Calculated properties

r2SCAN+rVV10 predicts that zinc-blende ZnTe(110) on top of tetragonal InGaAs2(100) [zincblende (110)], fit 3 has a separation work of 0.47 J/m², a closest approach of atoms across the junction of 2.38 angstrom and an interface dipole energy of -0.13 eV. r2SCAN shifted to the HSE06 gap gives monoclinic RbO3 (rubidium ozonide) (space group P2_1/c, no. 14) a refractive index in the long-wavelength limit of 1.58, a high-frequency dielectric constant of 2.50, an index of refraction at 589 nm of 1.62, an optical anisotropy Δn in the long-wavelength limit of 0.281, a birefringence (λ = 589 nm) of 0.335 and a νd of 18. r2SCAN gives monoclinic TaInBaO5 (space group C2/c, no. 15) (remark: elastically unstable) a stiffness coefficient c46 of 28.4 GPa. r2SCAN predicts that orthorhombic YLa4C10 (space group Fmmm, no. 69) has a reflectance (λ = 450 nm) of 15 %, a reflectance (λ = 550 nm) of 71 %, a reflectance (λ = 633 nm) of 87 % and a reflectance (λ = 650 nm) of 88 %. HSE06 with spin–orbit coupling gives electrons in HgGeTe (space group P3m1) a Seebeck coefficient (1e+18 cm⁻³ doping, 600 K) of -10 uV/K, a Seebeck coefficient (1e+19 cm⁻³ doping, 600 K) of -10 uV/K, a Seebeck coefficient (1e+20 cm⁻³ doping, 600 K) of -10 uV/K and a Seebeck coefficient (1e+21 cm⁻³ doping, 600 K) of -9 uV/K. LDA+SOC predicts that VHg (space group R-3m) (remark: not the ground state) has a calculated band gap of 0.00 eV. r2SCAN gives trigonal Co2MgYGe2 (space group P-3m1, no. 164) a stiffness coefficient c11 of 223 GPa, a stiffness coefficient c12 of 66.4 GPa, a stiffness coefficient c13 of 46.1 GPa, a stiffness coefficient c33 of 179 GPa, a stiffness coefficient c44 of 62.5 GPa and a stiffness coefficient c14 of 30.2 GPa. r2SCAN gives trigonal In2Ag2MgLa (space group P-3m1, no. 164) a ratio of absorption cross-section to particle volume for a small sphere suspended in water at wavelengths of 400 to 700 nm of 19 μm²/μm³ and a ratio of absorption cross-section to particle volume for a small sphere suspended in water at wavelengths of 700 to 1350 nm of 7.5 μm²/μm³. r2SCAN gives rhombohedral ZrScN2 (space group R-3m, no. 166) an average volume of scandium atoms by Bader partitioning of 8.9 Å³, an average volume of zirconium atoms by Bader partitioning of 11.2 Å³ and an average volume of nitrogen atoms by Bader partitioning of 13.4 Å³. r2SCAN+U+rVV10 predicts that tetragonal CoRb3Cl5 (space group I4/mcm, no. 140) has an energy above the convex hull of 0.0 meV/atom and a theoretical density of 3.10 g/cm^3. r2SCAN+rVV10 gives monoclinic Cs6I3Cl2F (space group C2/m, no. 12) a per-atom electron population of the occupied Cs(5p) states of 6.0, an occupied Cs 5p band center relative to the valence band maximum of -7.05 eV, a per-atom electron population of the occupied I(5p) states of 5.7, an occupied I 5p band center relative to the valence band maximum of -0.42 eV, a per-atom electron population of the occupied Cl(3p) states of 5.8 and an occupied Cl 3p band center relative to the valence band maximum of -1.49 eV. r2SCAN+U+rVV10 predicts that tetragonal MoO5P (space group P4/n, no. 85) (at 600 K) has a phonon frequency at 50% of cumulative κ_lat (grain size 100 nm) of 92 cm^-1 and a phonon frequency at 90% of cumulative κ_lat (grain size 100 nm) of 388 cm^-1.